Simulation summary

Task: estimate the r²SCAN+U+rVV10 result for C2H20CuLi2N6O22P6 [P-1].
Answer: computed least direct gap 2.48 eV

Q: What does HSE give for Cl4 F2 Pt1 Rb2 [I4/mmm]?
A: The computed least direct gap is 3.22 eV, the computed band gap with spin-orbit coupling is 3.14 eV and the computed least direct gap with spin-orbit coupling is 3.14 eV.